Calculated properties

r2SCAN predicts that CuGa$_2$AsSe$_2$ (I$\bar{4}$m2) has an energy spacing of the two uppermost valence bands of 0.00 eV. r2SCAN predicts that HfAs2O7 (P21/c) has an energy spacing of the two uppermost valence bands of 0.00 eV. r2SCAN gives CaTaAsO$_6$ (P$\bar{3}$1c) an energy spacing of the two uppermost valence bands of 0.00 eV. r2SCAN gives K$_2$BeO$_2$ (potassium beryllium oxide) (P2$_1$/c) an energy spacing of the two uppermost valence bands of 0.00 eV.